First-principles data

When Tl2Hg3Se4 (C2/c) is calculated with r2SCAN+rVV10, the cell volume V (Z = 4) is 997.9 Å³. When CaSn₂S₃ (I4/mmm) is calculated with MN15, the cell volume V (12 atoms) is 294.5 Å³. When La₃Cu (P4/mmm) is calculated with DFT-PBEsol, the cell volume V is 111.8 Å³ and the number of formula units Z is 1. When Ga₃AlP₂N₂ (Pmm2) is calculated with DFT-PBEsol, the cell volume V is 121.9 Å³ and the number of atoms in the cell is 8.